Calculated properties

When HfTi2N2 (space group Immm) is calculated with HSE06, the cell volume V (10 atoms) is 122.0 Å³. We ran PBEsol on HfSb2 (space group Pnnm) and found that its unit cell volume (Z = 8) is 564.5 Å³ and its volume per atom is 23.52 Å³.